Simulation summary

r2SCAN run on A15 Nb₃Ge, [110] axis strained uniaxially by +0.75% finished: N(E) within ~0.2 eV of EF = 1.274 states/eV per atom, uniaxial stress σ (positive in tension) = 0.854 GPa